Simulation summary

Formula; Space group; Theory; Lowest zone-centre optic mode frequency (negative when imaginary) [1/cm]
xenon; P6₃/mmc; HSE06+D3; 12.26